Calculated properties

formula  symmetry  functional  remark  result
TbMnO4  I41/amd  r2SCAN+U  4f moments left out  total magnetic moment 0.00 μB/formula unit
Ag₂MnWO₆  P-31c, trigonal  HSE06+D3  -  net moment 0.00 μB/formula unit
As₂Cl₄  P-1, triclinic  r2SCAN+D4  -  magnetic moment 0.00 μB per formula unit
RhNbO₄  I4₁md, tetragonal  r²SCAN  -  magnetic moment 0.00 μB per formula unit
HfReS₂Se₂  P-3m1, trigonal  r2SCAN+rVV10  another spin order may be lower  total magnetic moment 1.69 μB per formula unit
AgInFe₄O₈  F-43m, cubic  GGA-PBE  not the ground state; doubtful  net moment per formula unit 17.81 μB
Zr₂Tc₃Si₄  C2/c, monoclinic  r²SCAN  the magnetic order is undecided  total magnetic moment 0.00 μB per formula unit
TiPd3Zn2  P4/mmm  r2SCAN+D3(BJ)  -  total spin moment 0.77 μB/formula unit
Mn2SiB2  P4/mbm  r²SCAN  -  magnetic moment 0.00 μB per formula unit
LaP2  Pnma  r²SCAN  -  net magnetic moment 0.00 μB/formula unit
NaLaRu2O6  Imm2  r²SCAN  another spin order may be lower  net moment 4.0 μB/formula unit
Sr₂HfZn  P4/nmm, tetragonal  r²SCAN  -  total spin moment per formula unit 0.15 μB
V₃InO₆  R3, rhombohedral  GGA-PBE  another spin order may be lower  total spin moment per formula unit 2.0 μB
Y₃CS  C2/m, monoclinic  GGA-PBEsol  -  magnetic moment 0.00 μB/formula unit
TaMo₃Be₈  P3m1, trigonal  r²SCAN  -  total magnetic moment 0.00 μB per formula unit
cuprite (cuprous oxide)  -  GGA-PBE  -  total spin moment 0.00 μB/formula unit